DFT results

r²SCAN+U+rVV10 predicts that Rb2MnSnI6 (R-3) has an absolute local spin moment on Mn including SOC of 4.60 Bohr magnetons.
r²SCAN+rVV10 predicts that AgPuCl4 (C2/m) has an absolute local spin moment on Pu including SOC of 4.52 Bohr magnetons.
r²SCAN+rVV10 gives monoclinic SrAgVTe3 (P21/m) an absolute local spin moment on V including SOC of 2.31 Bohr magnetons and a total spin moment (SOC included) of 2.14 μB per formula unit.
DFT (r2SCAN) predicts that rhombohedral Hf3Zn7Al2 (R-3m) has an absolute local spin moment on Hf including SOC of 0.19 Bohr magnetons and a total spin moment (SOC included) of 0.24 μB per formula unit.